DFT results

Crystal  Symmetry  Method  Remark  Orientationally averaged effective hole mass (harmonic average) [m₀]
orthorhombic CH₄N₂Se  P2₁2₁2  r2SCAN+D3(BJ)  doubtful  1.531
tetragonal Mg₂GeSiN₄  I4̄  LDA  doubtful  1.498
monoclinic C₇H₄Cl₂Se  P2₁/m  r2SCAN+D3(BJ)-ATM  -  5.496
ilmenite-type ZnGeO3  R-3  r²SCAN  -  2.126
KMg4As3  P4/mmm  optPBE-vdW  -  0.642
K2TeAt6  I4/m  r²SCAN  doubtful  0.551
trigonal CdHfF₆  P3  BEEF-vdW  -  2.772
monoclinic Sb₂PS₂  C2/m  rVV10  doubtful: the gap is so narrow that the bands may be inverted  0.301